First-principles data

Ag$_2$Ga$_2$TeSe$_3$(2 0 -1) surface [C2], Se termination above Ga, from the bulk band edges by r2SCAN+rVV10 -> surface ionization potential (IP) 5.54 eV
BiCoSeO$_6$(10-10) surface [P-31c], half a plane of Bi$_2$O$_4$ termination above CoSe, from the bulk band edges by r2SCAN+U -> surface ionization potential (IP) 6.64 eV
K$_2$Na$_4$Be$_2$O$_5$(1 0 1) surface [P4$_2$/mnm] by DFT-r2SCAN -> surface ionization potential (IP) 3.14 eV
LiGaBr4 [P21/c], (010) surface, ending in Li over Br, from the bulk band edges by r2SCAN+rVV10 -> surface ionization potential (IP) 7.47 eV
K$_2$CdO$_2$(0 1 0) surface [Pbcn], film thickness 9.2 Å by DFT (LDA) -> surface ionization potential (IP) 3.44 eV
ZnTiMoO6 [Pbcn], (010) surface by DFT-r2SCAN -> surface ionization potential (IP) 7.36 eV
ordered SnS$_{1.5}$Te$_{0.5}$ [Pmc2$_1$], 2D sheet, 1-layer slab by TM (remark: doubtful) -> surface ionization potential (IP) 5.65 eV
TiHf2S6 [P-31m], sheet, 1 layer by DFT-r2SCAN -> surface ionization potential (IP) 6.52 eV
GaAl$_2$N$_2$P(11-20) surface [P3m1], film thickness 10.0 Å by DFT-PBEsol -> surface ionization potential (IP) 4.51 eV
AgGaGeO4 [I-4], (100) surface, ending in O over O and AgGaGe, from the bulk band edges by DFT-r2SCAN -> surface ionization potential (IP) 7.67 eV
Na$_2$BeGeO$_4$(0 0 1) surface [P2$_1$/c], O termination above Be, from the bulk band edges by DFT-r2SCAN -> surface ionization potential (IP) 6.39 eV
Cs3CdCl5 [I4/mcm], (110) surface, ending in CsCl2 over Cs2Cd2Cl4, from the bulk band edges by DFT-HSE06 -> surface ionization potential (IP) 6.65 eV
K3O(NO2) [I4cm], (310) surface, ending in O over half a plane of N, O, K, K and K2O2, from the bulk band edges by DFT-HSE06 -> surface ionization potential (IP) 3.15 eV
WMoS$_3$Se, 2D sheet, +2% in-plane uniaxial strain perpendicular to the shortest lattice vector by DFT-r2SCAN (remark: doubtful) -> ionization potential (IP) 6.01 eV
α-cristobalite germanium(IV) oxide(0 0 1) surface, film thickness 7.2 Å by DFT-PBEsol -> surface ionization potential (IP) 8.06 eV
AgAlSeS [I212121], (011) surface, ending in S over Al, from the bulk band edges by DFT-r2SCAN -> surface ionization potential (IP) 6.27 eV